formula & space group & theory & result \\
\hline
NbMoSi4 & P4/mmm & SevenNet-0 (machine-learned potential) & unit cell volume (6 atoms) 85.89 Å³ \\
LaZrAs & P4/nmm & r²SCAN & unit cell volume (Z = 2) 149.5 Å³; volume per atom 24.92 Å³ \\
Ba3Cu2O4Cl2 & Pmma & r²SCAN+U & cell volume (22 atoms) 418.7 Å³ \\
CaPbTeS & P4/mmm & HSE & unit cell volume 118.4 Å³; number of atoms in the cell 4 \\